{"compound": "trigonal GeO2 (10-11)/trigonal SiO2 (10-11) interface, coincidence cell 2", "method": "r2SCAN+rVV10 with HSE06 band edges", "valence band step from the substrate to the film [eV]": -0.188, "conduction band step from the substrate to the film [eV]": -2.62}
{"compound": "F-43m AlAs(110) on F-43m BeSe(100)", "method": "r2SCAN+rVV10 with HSE06 band edges", "valence band step from the substrate to the film [eV]": 0.821, "conduction band step from the substrate to the film [eV]": -0.535}
{"compound": "monoclinic Y2Si2O7 (110)/rhombohedral Ba2NF (0001) interface", "method": "r2SCAN+rVV10 with HSE06 band edges", "valence band step from the substrate to the film [eV]": -3.99, "conduction band step from the substrate to the film [eV]": 0.78}
{"compound": "cubic ScPdSb (110)/cubic BaF2 (110) interface", "method": "r2SCAN+rVV10 with HSE06 band edges", "valence band step from the substrate to the film [eV]": 6.08, "conduction band step from the substrate to the film [eV]": -2.36}
{"compound": "cubic SrTiO3 (100)/hexagonal WS2 (0001) interface", "method": "r2SCAN+rVV10 with HSE06 band edges", "valence band step from the substrate to the film [eV]": -1.45, "conduction band step from the substrate to the film [eV]": 0.38}
{"compound": "tetragonal InGaP2 (100) [zincblende (110)]/tetragonal CuInSe2 (110) interface", "method": "r2SCAN+rVV10 with HSE06 band edges", "remark": "not checked against measurements", "valence band step from the substrate to the film [eV]": -0.16, "conduction band step from the substrate to the film [eV]": 0.87}
{"compound": "tetragonal InGaAs2 (001) [zincblende (100)]/cubic CrN (100) interface", "method": "r2SCAN+rVV10 with HSE06 band edges", "valence band step from the substrate to the film [eV]": 0.68, "conduction band step from the substrate to the film [eV]": -0.38}
{"compound": "cubic NaBr (110)/spinel Mg2GeO4 (110) interface", "method": "r2SCAN+rVV10 with HSE06 band edges", "valence band step from the substrate to the film [eV]": 0.717, "conduction band step from the substrate to the film [eV]": 0.806}